Computed values

Calculations on Cr$_3$NbV$_2$N$_6$ (space group P3m1) with TASK (remark: doubtful) yield a density of states within about 0.4 eV of the Fermi level of 0.482 states/eV per atom, a spin polarisation near the Fermi level of 14.16 % and a largest spin moment on one atom of 2.963 μB.

With r²SCAN+rVV10, we obtain for Sc3Co2Ge3 (space group Cmcm) a shear modulus of 75 GPa and a Young's modulus of 186 GPa.